Computed values

With PBEsol, we obtain for RbKTl2Br4 in P2/m (remark: doubtful) a harmonic average of the effective mass of holes over crystal directions of 1.097 m_e.